Simulation summary

MnFe2TcO6 (P-1) by r²SCAN+U → largest atom-resolved magnetic moment 3.98 Bohr magnetons, magnetization 0.22 T, lowest energy among non-FM spin configurations, referenced to FM -170 meV per magnetic atom
PtAg3 (Pmmm, no. 47) by LDA → near-Fermi-level density of states (DOS, window half-width ≈ 0.2 eV) 0.339 states/eV per atom, average Fermi velocity 7.945 10⁵ m/s, orientationally averaged unscreened plasma frequency 6.566 eV, orientation-averaged ρλ product 10.61 10⁻¹⁶ Ω m²
MnFeSbO6 (P312, no. 149) by r²SCAN+U → ρ 5.80 g/cm^3
Tb5Ni2In (P212121, no. 19) by r2SCAN → ρ 8.63 g/cm^3, energy relative to the most stable decomposition products 74 meV per atom, N(E_F) 0.77 per eV per atom
Nd4Cu3Sb4As4 (P-42m, no. 111) by a learned potential, Reuss's bound at 300 K, on a structure that the potential relaxed and DFT didn't → Reuss-averaged bulk modulus B_R at 300 K (ML potential) 77.3 GPa
Rb3Cu2Ge2Cl13 (Pmm2, no. 25) by HSE06 → calculated lowest direct bandgap 0.76 eV
Zr2TaC2N (P-3m1) by PBEsol → average volume per atom 12 Å3/atom
Na2GeTeO6 (P-31c) by PBE → ρ 4.51 g/cm^3, energy relative to the most stable decomposition products -38 meV per atom, cohesive energy of the solid 4.21 eV per atom
HgReF6 (P4/m, no. 83) by r2SCAN → E_f -2.0 eV per atom
lithium iron sulfide (Li2FeS2) (P3m1, no. 156) by r2SCAN → magnetic moment 0.0 μ_B/atom
RhReAs2Te2 (P21) by r²SCAN+rVV10 → frequency of the softest optical mode at the Brillouin-zone center 92 cm^-1, highest Γ-point phonon frequency including LO–TO splitting 313 cm^-1
CsNaPd3Pb4 (P6/mmm) by r2SCAN → ρ 7.91 g/cm^3, cohesive energy of the solid 3.10 eV per atom, N(E_F) 0.82 per eV per atom